Crystal, Space group, Theory, Remark, Magnetic moment [μB/formula unit]
tetragonal Rh2FeSb, "I4/mmm, no. 139", LDA, -, 3.25
hexagonal Nb3Se7, "P6_3/m, no. 176", vdW-DF-cx, -, 0.00
monoclinic Sr2Ir2Sn, "C2/c, no. 15", r2SCAN, -, 0.00
orthorhombic Sc7Si2Te2, "Imm2, no. 44", r2SCAN, -, 0.00
Zn16Ti7SiO32, C2/m, r2SCANh, -, 0.00
hexagonal NdFe4B, "P6/mmm, no. 191", r2SCAN, 4f moments left out, 8.51
orthorhombic Mn4GaC2, "Cmcm, no. 63", r2SCAN, -, 9.95
tetragonal LiSr2CoN2, "P4_2/mnm, no. 136", r2SCAN, -, 2.00
trigonal K2ZnCoH6, "P-3m1, no. 164", r2SCAN, another spin order may be lower, 1.0
Ir3TeBr7, P3m1, r2SCAN, -, 0.00
monoclinic Ca2TiO4, "P2_1/c, no. 14", r2SCAN, -, 0.00
rhombohedral BiGeTe3, "R-3, no. 148", r2SCAN+rVV10, -, 0.00
orthorhombic NiPdSi, "Pnma, no. 62", r2SCAN, -, 0.00
YMgFeCoGe2, P-4m2, r2SCAN, -, 0.00
tetragonal BeAl2Ge2As4, "P-4, no. 81", r2SCAN+rVV10, -, 0.00
monoclinic SbVSe4, "P2/m, no. 10", optB86b-vdW, another spin order may be lower, 0.50